MACE-MPA-0 (machine-learned potential) predicts that monoclinic Cu2CdSnSTe3 in Cm, no. 8 has a volume of the unit cell (Z = 2) of 458.0 Å³. rigid-ion Morse (force field) predicts that ZnGeSi2O7 in C2 has a volume of the unit cell (Z = 2) of 229.1 Å³ and a volume per atom of 10.42 Å³. DFT-r2SCAN predicts that rhombohedral LuTaC2 in R-3m, no. 166 has a volume of the unit cell (hexagonal axes) of 149.3 Å³ and a number of atoms in the cell of 12. EAM (force field) predicts that B2 WMo has a volume of the unit cell of 31.80 Å³ and a number of formula units Z of 1. PET-OMat-S (machine-learned potential) gives monoclinic MnFe7B8 in Cm, no. 8 a volume of the unit cell (32 atoms) of 256.8 Å³ and a volume per atom of 8.025 Å³. r²SCAN+D3(BJ)-ATM gives 2H-tantalum(IV) sulfide a volume of the unit cell (6 atoms) of 116.9 Å³ and a volume per atom of 19.49 Å³. r²SCAN+rVV10 gives monoclinic Tl3Tm2BiSe6 in C2/m, no. 12 a volume of the unit cell of 679.9 Å³ and a number of formula units Z of 2. DFT-PBEsol gives tetragonal MgCdZn2O4 in I-4m2, no. 119 a volume of the unit cell of 169.8 Å³ and a number of formula units Z of 2. SevenNet-0 (machine-learned potential) predicts that cubic Li6CaCl8 in Fm-3m, no. 225 has a volume of the unit cell (60 atoms) of 1149 Å³. DFT-r2SCAN gives Mg2Pt3O8 in R-3m a volume of the unit cell (hexagonal axes) of 457.9 Å³, a number of formula units Z of 3 and a volume per atom of 11.74 Å³. DFT-HSE06 gives MoS3 in Imma a volume of the unit cell (16 atoms) of 303.1 Å³. DFT-r2SCAN gives rhombohedral Ce2PdZnO6 in R-3, no. 148 a volume of the unit cell (hexagonal axes) of 377.9 Å³, a number of atoms in the cell of 30 and a volume per atom of 12.60 Å³. DFT-PBEsol gives monoclinic Mo2As3P in Cm, no. 8 a volume of the unit cell of 191.2 Å³ and a number of atoms in the cell of 12. DFT-r2SCAN gives LuAlB2O6 in C2/c a volume of the unit cell (40 atoms) of 338.0 Å³ and a volume per atom of 8.450 Å³. DFT (LDA) gives rhombohedral Cs3Li3As2 in R-3m, no. 166 a volume of the unit cell (hexagonal axes) of 740.1 Å³ and a number of formula units Z of 3. revPBE predicts that Pt2Co2GeSi3 in Pm has a volume of the unit cell of 113.5 Å³, a number of formula units Z of 1 and a volume per atom of 14.19 Å³. rSCAN predicts that V in Im-3m has a volume of the unit cell of 26.63 Å³ and a number of atoms in the cell of 2. r²SCAN+rVV10 gives MnIBr in P2221 a volume of the unit cell (6 atoms) of 206.9 Å³ and a volume per atom of 34.49 Å³. DFT-HSE06 gives tetragonal Cd4S2TeSe in I-4m2, no. 119 a volume of the unit cell of 367.3 Å³, a number of formula units Z of 2 and a volume per atom of 22.96 Å³. r²SCAN+rVV10 gives rhombohedral Fe5Ge2 in R-3m, no. 166 a volume of the unit cell (hexagonal axes) of 254.7 Å³ and a number of formula units Z of 3. DFT-PBEsol predicts that rhombohedral HfCuAg3Zn in R3m, no. 160 has a volume of the unit cell (hexagonal axes, 18 atoms) of 297.1 Å³. DFT-r2SCAN gives Nb3Ru4Cu in I4/mmm a volume of the unit cell of 240.5 Å³, a number of formula units Z of 2 and a volume per atom of 15.03 Å³. vdW-DF-C09 predicts that Ti5Al2C3 MAX phase has a volume of the unit cell (hexagonal axes) of 391.2 Å³ and a number of formula units Z of 3. r²SCAN+rVV10 predicts that monoclinic NaTaTe2 in Cm, no. 8 has a volume of the unit cell of 620.2 Å³ and a number of formula units Z of 6. DFT-r2SCAN predicts that Au2PdGa in Fmmm has a volume of the unit cell of 521.6 Å³, a number of formula units Z of 8 and a volume per atom of 16.30 Å³. DFT-r2SCAN gives tetragonal VNiSi in P4/nmm, no. 129 a volume of the unit cell of 74.16 Å³ and a number of formula units Z of 2. DFT-r2SCAN predicts that BaLuSi4N7 in P63mc has a volume of the unit cell (Z = 2) of 307.1 Å³ and a volume per atom of 11.81 Å³. PET-MAD-S 1.6 (machine-learned potential) predicts that SrTaNO2 in Pmc21 has a volume of the unit cell (10 atoms) of 132.7 Å³ and a volume per atom of 13.27 Å³. DFT-r2SCAN predicts that tetragonal YPt2Zn4 in P4_2/mnm, no. 136 has a volume of the unit cell (Z = 2) of 234.2 Å³ and a volume per atom of 16.73 Å³. PET-OMAD-S (machine-learned potential) predicts that monoclinic GaAl3 in C2/m, no. 12 has a volume of the unit cell of 130.9 Å³ and a number of formula units Z of 2. DFT-PBE gives W2B in I4/mcm a volume of the unit cell of 148.9 Å³ and a number of formula units Z of 4. DFT-PBEsol predicts that tetragonal Nb8Mn in I4/mmm, no. 139 has a volume of the unit cell (Z = 2) of 300.4 Å³ and a volume per atom of 16.69 Å³.